First-principles data

Task: estimate the DFT-LDA result for MgHgTe2 (Cm).
Answer: cell volume 517.5 Å³ and number of formula units Z 4

Q: What does MACE-MPA-0 (machine-learned potential) give for Nb6InPb (No. 200)?
A: The cell volume (Z = 1) is 153.9 Å³.

Q: What does GGA-PBEsol give for KInTe (No. 63)?
A: The cell volume is 426.7 Å³ and the number of atoms in the cell is 12.

Q: What does DFT-LDA give for CaMgS2O8 (No. 164)?
A: The cell volume is 142.1 Å³, the number of formula units Z is 1 and the volume per atom is 11.84 Å³.

Task: estimate the r2SCAN meta-GGA result for NbRuSi (No. 189).
Answer: cell volume (9 atoms) 132.3 Å³

Task: estimate the r2SCAN meta-GGA result for LiMoN2 (R3m).
Answer: cell volume (hexagonal axes, Z = 3) 115.4 Å³ and volume per atom 9.620 Å³

Task: estimate the r2SCAN+D3(BJ) result for CIN (No. 160).
Answer: cell volume (hexagonal axes) 230.9 Å³ and number of formula units Z 3

Task: estimate the GGA-PBE result for GeSi3O8 (No. 12).
Answer: cell volume 202.9 Å³ and number of formula units Z 2

Q: What does r2SCAN meta-GGA give for Cu8Ag3 (No. 12)?
A: The cell volume (22 atoms) is 288.6 Å³ and the volume per atom is 13.12 Å³.

Task: estimate the PBE+U result for Ba3PdCrO6 (No. 15).
Answer: cell volume 706.6 Å³, number of formula units Z 4 and volume per atom 16.06 Å³

Task: estimate the SevenNet-l3i5 (machine-learned potential) result for CrMnTe2 (No. 123).
Answer: cell volume (4 atoms) 94.46 Å³

Task: estimate the GGA-PBEsol result for Ni3Al4 (C2/m).
Answer: cell volume 196.2 Å³ and number of atoms in the cell 14

Q: What does r2SCAN meta-GGA give for Na2LaYTe4 (No. 10)?
A: The cell volume is 266.1 Å³ and the number of atoms in the cell is 8.

Task: estimate the r2SCAN meta-GGA result for FeZnZr2O6 (No. 146).
Answer: cell volume (hexagonal axes) 352.0 Å³ and number of formula units Z 3

Q: What does HSE06+D3 give for PbHg2S2O6F8 (No. 147)?
A: The cell volume is 292.0 Å³, the number of formula units Z is 1 and the volume per atom is 15.37 Å³.

Task: estimate the PET-MAD-S 1.6 (machine-learned potential) result for YGa2AlN4 (No. 156).
Answer: cell volume 101.6 Å³ and number of atoms in the cell 8